Computed values

According to r2SCAN+rVV10 and r2SCAN, TlTbP$_2$Se$_6$ (P2$_1$, monoclinic) has an elastic constant (C46) of 1.7 GPa.
At the r2SCAN+rVV10 level, Tl$_2$CaUSe$_4$ (P2/m, monoclinic) shows a mean Bader charge (Tl) of 0.56 e, a mean Bader charge (Ca) of 1.49 e, a mean Bader charge (U) of 1.96 e and a mean Bader charge (Se) of -1.14 e.
According to r2SCAN meta-GGA, Ta$_4$CrSi$_3$ (I4/mcm, tetragonal) has an elastic constant (C11) of 382 GPa, an elastic constant (C12) of 142 GPa, an elastic constant (C13) of 105 GPa, an elastic constant (C33) of 389 GPa, an elastic constant (C44) of 93.5 GPa and an elastic constant (C66) of 152 GPa.
At the r2SCAN+rVV10 with HSE06 band edges level, an orthorhombic InGaN$_2$(100) [wurtzite (11-20)]/trigonal SrMg$_2$Sb$_2$(0001) heterostructure shows a valence offset (film less substrate) of -0.68 eV and a conduction offset (film less substrate) of -0.38 eV.
According to mBEEF, Zr2TaSi2 (P4/mbm) has a formation energy of -0.81 eV/atom.
According to r2SCAN+rVV10 with HSE06 band edges, a Nb-site vacancy in Cs$_5$Nb$_2$S$_4$Cl$_9$ (Immm, orthorhombic) (remark: further charges may be stable) has a transition level above valence band (0/-1) of 0.79 eV, a transition level below conduction band (0/-1) of 1.89 eV, a transition level above valence band (-1/-2) of 1.39 eV, a transition level below conduction band (-1/-2) of 1.29 eV, a transition level above valence band (-2/-3) of 2.02 eV and a transition level below conduction band (-2/-3) of 0.67 eV.
At the r2SCAN+U level, CdCo$_2$F$_6$ (P$\bar{3}$1m, trigonal) shows a Neel temperature of 11 K, a mean field temperature of 19 K, a Curie Weiss temperature of 15 K, a magnon bandwidth of 6.4 meV, a fastest magnon speed of 0.31 km/s and a slowest magnon speed of 0.22 km/s.
At the r2SCAN meta-GGA level, Sm3Tl5 (Cmcm) (remark: metallic, and in good metals electrons carry most of the heat) shows a bulk over shear modulus of 2.38, a longitudinal sound speed of 2.90 km/s, a transverse sound speed of 1.51 km/s, a mean sound speed of 1.69 km/s, a Debye temperature of 166 K and a minimum lattice thermal conductivity of 0.36 W/(m K).
According to r2SCAN with HSE06 band edges, Ga vacancy in CdGa4P4S (R3m) (site 3a at 0 0 0.59, in the growth that favours it most) (remark: further charges may be stable) has a formation energy with Fermi level at valence band top (charge +1) of 2.86 eV, a formation energy with Fermi level at valence band top (charge 0) of 3.31 eV, a formation energy with Fermi level at valence band top (charge -1) of 3.91 eV, a formation energy with Fermi level at valence band top (charge -2) of 4.57 eV and a formation energy with Fermi level at valence band top (charge -3) of 5.90 eV.
At the r2SCAN+rVV10 level, MgZnBe$_2$Te$_4$ (C222$_1$, orthorhombic) shows a formation energy of -0.53 eV/atom.
At the r2SCAN meta-GGA level, BaAl$_4$O$_7$ (Pnma, orthorhombic) shows a bulk modulus of 80 GPa.
According to r2SCAN meta-GGA, MnFe$_3$Co$_4$ (P4/mmm, tetragonal) has a volume of 11.5 Å³/atom.
According to BSE on r2SCAN, RbSr(CO$_3$)F (P$\bar{6}$m2, hexagonal) has a linear dichroism of the C K edge of 26.50 Mb and a depth of the C K edge's first peak under the conduction band by the Bethe-Salpeter equation of 5.5 eV.
According to HSE06 hybrid DFT, AlNbO4 (Cmmm) (-1.5% uniaxial strain along [100]) has a theoretical band gap of 3.12 eV.
According to r2SCAN meta-GGA, CoNiIr (Cmcm) has a formation energy of 0.05 eV/atom.
At the RPBE level, the (100) facet of InAl$_4$Sb$_5$ (Imm2, orthorhombic) shows an adsorption energy of N by RPBE of 0.64 eV.